Simulation summary

Ni5Pd2Pt2 (C2/m) by r²SCAN => unit cell volume (18 atoms) 229.5 Å³
Ti5VAu2 (P-4m2) by LDA => unit cell volume 121.6 Å³, number of formula units Z 1, volume per atom 15.20 Å³
BaSrCeFeO6 (F-43m) by MACE-MPA-0 (machine-learned potential) => unit cell volume (Z = 4) 584.3 Å³
SrRh2B2 (Fddd) by r²SCAN => unit cell volume 603.6 Å³, number of atoms in the cell 40, volume per atom 15.09 Å³
Hf4TaN4 (I4/m) by HISS => unit cell volume 222.6 Å³, number of formula units Z 2
wurtzite CuI by MS2 => unit cell volume (4 atoms) 107.3 Å³
LaCoN3 (C2/m) by r²SCAN => unit cell volume (20 atoms) 314.2 Å³
MgHg3Te4 (P-43m) by HSE06 => unit cell volume (8 atoms) 279.8 Å³